Computed values

When half-Heusler MnIrSb (110) (top layer MnIrSb, then MnIrSb) is calculated with r2SCAN meta-GGA, the average surface stress (fxx + fyy)/2 (positive in tension) is 0.8 N/m. We ran optB88-vdW on HfSTe (R-3m) (under 8 GPa pressure) and found that its calculated Eg is 0.0 eV. We ran r2SCAN meta-GGA on BaIrGe3 (I4mm) and found that its vF,rms is 0.62 ×10⁶ m/s, its Allen–Dynes logarithmically averaged phonon energy is 14 meV, its root-mean-square phonon energy ħω_2 weighted by electron–phonon coupling is 16 meV, its λ⟨(ħω)²⟩ is 99 meV², its energy below which phonons contribute 50% of the EPC constant λ is 14 meV and its maximum phonon energy is 28 meV. We ran r2SCAN meta-GGA on YSc2MgGa4 (R-3m) and found that its CIELAB lightness L* is 81, its CIELAB a* (+ red, − green) is 1, its b* (CIELAB color) is 1 and its metric chroma C*ab is 1. When Mg3PuN4 (P2/c) is calculated with r2SCAN meta-GGA, the electron effective mass me* at 8° from the (001) normal is 0.73 m0 and the conduction-band effective mass at 8° from the a axis is 5.0 m0. When Y3Mg4Au4 (Immm) is calculated with r2SCAN meta-GGA, the cell volume per atom is 22 Å³ per atom. When Al3NiRh (P3m1) is calculated with DFT (PBEsol), the elastic stiffness constant C33 is 297.1 GPa, the elastic stiffness constant C44 is 77.93 GPa, the Poisson's ratio νH in the Hill approximation is 0.281, the aggregate compressional wave velocity VP is 6.695 km/s, the polycrystalline transverse sound velocity is 3.695 km/s and the Debye characteristic temperature from elastic data is 503.6 K. When InAm2SbO7 (Imma) is calculated with r2SCAN meta-GGA, the μ_0M_s is 0.94 T. We ran r2SCAN meta-GGA on Co3CuSb12 (R-3) and found that its modulus of elasticity in shear is 50.2 GPa, its modulus of elasticity is 125 GPa, its Poisson's ratio is 0.25, its crystal density is 7.38 g cm⁻³, its bulk modulus of elasticity is 83.2 GPa and its universal anisotropy is 0.15. When Ca2Ru2As2N (C2/m) is calculated with r2SCAN meta-GGA, the Ca 3d PDOS at EF (states/eV/Ca atom) is 0.23, the Ru 4d PDOS at EF (states/eV/Ru atom) is 0.86, the As 4s PDOS at EF (states/eV/As atom) is 0.020, the As 4p PDOS at EF (states/eV/As atom) is 0.25 and the N 2p PDOS at EF (states/eV/N atom) is 0.31. We ran r2SCAN+U+rVV10 on FeRu2(CO)6Cl6·3H2O (P-1) and found that its number of electrons in occupied 3d states per Fe atom is 6.2, its DOS-weighted average of E − E_VBM over occupied Fe 3d states is -3.21 eV, its number of electrons in occupied 4d states per Ru atom is 6.8, its DOS-weighted average of E − E_VBM over occupied Ru 4d states is -3.78 eV, its number of electrons in occupied 1s states per H atom is 0.4 and its DOS-weighted average of E − E_VBM over occupied H 1s states is -8.14 eV. We ran r2SCAN+rVV10 shifted to the HSE06 gap on KTbSnCl6 (P-31c) and found that its index of refraction at 589 nm for light polarized perpendicular to the c-axis is 1.88 and its refractive index at 589 nm for light polarized along c is 1.81. When Y3Ir2Si3 (Cmcm) is calculated with r2SCAN meta-GGA, the average Bader volume per Y atom is 15.2 Å³, the average Bader volume per Ir atom is 24.9 Å³ and the average Bader volume per Si atom is 18.9 Å³. When ZrS2 (P-3m1) is measured, the thermal conductivity is 2.22 W/(m K). We ran DFT (PBEsol) on zirconium disulfide (ZrS2) (I4/m) and found that its lowest ω_opt(Γ) (< 0 if imaginary) is 58.83 cm⁻¹, its mean phonon thermal conductivity κph at a temperature of 300 K is 2.987 W/m-K, its κ_lat ⊥ c at 300 K is 1.835 W/m-K, its lattice thermal conductivity in the c direction at 300 K is 5.291 W/m-K and its directionally averaged lattice thermal conductivity at 300 K without isotope scattering is 3.005 W/m-K. When Mg5Se4S (Immm) is calculated with strained cells' levels (r2SCAN, without spin-orbit coupling), the CBM deformation potential E_def is 1.6 eV. We ran r2SCAN meta-GGA on Ca3SnO4 (R3m) and found that its formation enthalpy is -2.7 eV/atom. We ran r2SCAN meta-GGA on Ca6S5Se (C2/m) (ε = -3% along [100], all other strain components zero) and found that its lowest ω_opt(Γ) (< 0 if imaginary) is 130.3 cm⁻¹, its mean high-frequency relative permittivity is 4.741 and its directionally averaged long-wavelength refractive index is 2.178. We ran r2SCAN+rVV10 with HSE06 band edges on Fm-3m ThGe(100) on P4mm PbTiO3(210) (remark: this method failed a lab check: a barrier's change between two metals on one substrate) and found that its Schottky barrier to the conduction band is 0.27 eV and its Schottky barrier to the valence band is 2.59 eV. We ran HSE06 hybrid DFT on half-Heusler HfPdSn and found that its calculated lowest direct bandgap is 1.76 eV and its calculated band gap with SOC is 0.58 eV. When Cmcm TiSi2(010) on P-3m1 SrMg2N2(10-11) is calculated with r2SCAN+rVV10 with HSE06 band edges (remark: this method failed a lab check: a barrier's change between two metals on one substrate), the Schottky barrier to the conduction band is 1.00 eV and the Schottky barrier to the valence band is 1.94 eV. When Zr2Ge (I4/mmm) is calculated with r2SCAN meta-GGA, the cell volume per atom is 20 Å³ per atom. When Sr2CuGa3Al4 (P-4m2) is calculated with r2SCAN meta-GGA, the reflectivity (450 nm) is 58 %, the reflectivity (550 nm) is 56 %, the reflectivity (633 nm) is 55 % and the reflectivity (650 nm) is 53 %. When Cs2VCl4Br2 (I4/mmm) is calculated with DFT (PBEsol), the electronic DOS in a window of about ±0.2 eV centered on the Fermi energy is 0.804 states/eV per atom, the DOS spin polarization near EF is 100 %, the G_VRH is 5.78 GPa, the VRH Young's modulus is 14.86 GPa, the elastic stiffness constant C11 is 22.72 GPa and the elastic stiffness constant C12 is 6.00 GPa. We ran HSE06 hybrid DFT on NbNiIn (F-43m) and found that its calculated Eg is 0.1 eV. We ran r2SCAN+rVV10 on a random alloy of Bi1.5Fe0.5S3 (P1) (remark: The cell didn't keep the structure that is given, since its atoms moved up to 1.1 Å from their sites, so its values are those of a distorted form) and found that its mean magnitude of ms(Fe) inside atomic spheres is 3.53 Bohr magnetons. We ran r2SCAN meta-GGA on TaVW4 (P4/mmm) and found that its dNN(V–W) is 2.70 angstrom, its nearest-neighbour W–W distance is 2.72 angstrom and its dNN(Ta–W) is 2.78 angstrom. We ran r2SCAN meta-GGA on La6MnTe2 (P-62m) and found that its cell volume per atom is 33 Å³ per atom. When Al_Si in Ba2ZnSi2O7 (C2/c) is calculated with r2SCAN with HSE06 band edges (remark: further charges may be stable), the ZPL energy for electron capture by the 0 charge state is 4.32 eV, the Franck-Condon shift dFC for capture of an electron by a center of charge 0 is 1.12 eV, the mean phonon energy of the q → q − 1 electron-capture transition with q = 0 is 56 meV, the lower bound on the electron–phonon coupling strength (Huang–Rhys S) for electron capture at defect charge 0 is 20.0, the classical ΔEb for nonradiative electron capture at charge 0 is 2.29 eV and the emission maximum assuming radiative electron capture by a center of charge 0 is 3.20 eV. We ran HISS on neutral V_Y in MgYZn4 (P6/mmm) (36-site supercell) and found that its electronic DOS in a window of about ±0.4 eV centered on the Fermi energy is 0.384 states/eV per atom. When CsTe3I (P2_1) is calculated with r2SCAN meta-GGA, the net magnetization is 0.0 Bohr magnetons per atom. When V_Ag in Ag2GaBSe4 (I-4) (2c site (0, 0.5, 0.25)) is calculated with DD-RSH-CAM, the (-/0) CTL above the VBM is 0.06 eV and the (-/0) CTL below the CBM is 2.23 eV. We ran r2SCAN meta-GGA on LaMgGe (P4/nmm) and found that its imaginary part of the dielectric constant due to interband transitions at 3 eV is 19 and its imaginary part of the dielectric constant due to interband transitions at 5 eV is 6.8.